## AgAlTe2 (110) (I-42d) on a CdSnAs2 (110) (I-42d) substrate
r²SCAN+rVV10 with dielectric-dependent hybrid r²SCAN band edges results
remark: not checked against measurements
valence band offset ΔEv (positive if lower in CdSnAs2): -0.37 eV
conduction band offset ΔEc (positive if lower in CdSnAs2): 1.72 eV

## Cu3VS4 (110) (P-43m) on a LaAlO3 (110) (Pm-3m) substrate
r²SCAN+rVV10 with HSE06 band edges results
valence band offset ΔEv (positive if lower in LaAlO3): 1.73 eV
conduction band offset ΔEc (positive if lower in LaAlO3): -1.13 eV

## ZnSe (110) (F-43m) on a CdSnP2 (110) (I-42d) substrate
r²SCAN+rVV10 with HSE06 band edges results
remark: not checked against measurements
valence band offset ΔEv (positive if lower in CdSnP2): -0.47 eV
conduction band offset ΔEc (positive if lower in CdSnP2): 0.68 eV

## Fm-3m PbSe(100) on Pm-3m KMgH3(110)
r²SCAN+rVV10 with HSE06 band edges results
valence band offset ΔEv (positive if lower in KMgH3): 1.48 eV
conduction band offset ΔEc (positive if lower in KMgH3): -1.83 eV

## CaTiO3 (100) (Pnma) on a SiC (110) (F-43m) substrate
r²SCAN+rVV10 with HSE06 band edges results
valence band offset ΔEv (positive if lower in SiC): -2.71 eV
conduction band offset ΔEc (positive if lower in SiC): -1.01 eV

## GaN (110) (F-43m) on a HfSiO4 (101) (I4_1/amd) substrate
r²SCAN+rVV10 with HSE06 band edges results
valence band offset ΔEv (positive if lower in HfSiO4): 2.19 eV
conduction band offset ΔEc (positive if lower in HfSiO4): -2.10 eV

## BeO (10-10) (P6_3mc) on a NaRhO2 (10-14) (R-3m) substrate, fit 3
r²SCAN+rVV10 with HSE06 band edges results
valence band offset ΔEv (positive if lower in NaRhO2): -2.79 eV
conduction band offset ΔEc (positive if lower in NaRhO2): 3.55 eV

## Pm-3m CsPbCl3(100) on I-42d CuInS2(110), fit 2
r²SCAN+rVV10 with HSE06 band edges results
valence band offset ΔEv (positive if lower in CuInS2): -0.188 eV
conduction band offset ΔEc (positive if lower in CuInS2): 0.176 eV